Calculations on skutterudite EuP₁₂Ru₄ with r²SCAN yield a permittivity at 633 nm (ε1) of 18 and a permittivity at 633 nm (ε2) of 7.6.
With GAM, we obtain for RbSc₂Te₄Tl (P6̄m2) an elastic Debye temperature of 170.0 K.
With r²SCAN, we obtain for HfMoSn₄ (I4/mcm) a resistivity times mean free path along worst axis of 47.0 ×10⁻¹⁶ Ω m².
With r2SCAN+U, we obtain for BeF₆Mn₂ (C2/c) a density of 3.60 g/cm³ and an energy above competing phases of 21 meV/atom.
With r²SCAN, we obtain for Ba₂Hf₃S₈ (C2/m) (remark: doubtful) an electron effective mass of 0.72 m_e.
Calculations on BaCaN₃Re (P6₃/mmc) with r²SCAN yield a calculated least direct gap of 2.73 eV and a calculated band gap with spin-orbit coupling of 2.50 eV.
With r2SCAN + SOC, we obtain for C9H7NO2 (P21) a r2SCAN gap with the coupling of 2.89 eV.
Calculations on HgMgS₂ (P3m1) (uniaxial strain ε = +1.5% along [11̄00]) with r²SCAN yield a lowest optical phonon at the zone centre (negative if imaginary) of 21.39 cm⁻¹.
With r2SCAN+D3(BJ), we obtain for Ca₄GeO₈Si (F222) a hole mass (harmonic mean over directions) of 1.750 m_e.
Calculations on 1H-CaAlSi (P-6m2) with r²SCAN yield a reflectance (450 nm) of 42 %, a reflectance (550 nm) of 42 %, a reflectance (633 nm) of 32 % and a reflectance (650 nm) of 30 %.
Calculations on C₁₂H₁₈Cl₂N₂O₂ (P1̄) with r2SCAN+rVV10 yield an energy above hull of 176 meV/atom, a cohesive energy of 4.53 eV/atom and a density of 1.43 g/cm³.
With r²SCAN, we obtain for the (011) surface of BHf₃N₂ (Immm) (top layer N, then Hf and N and, on the other side, top layer Hf, then B) a mean surface energy of 2.62 J/m² and a mean tensile surface stress averaged over directions of 0.9 N/m.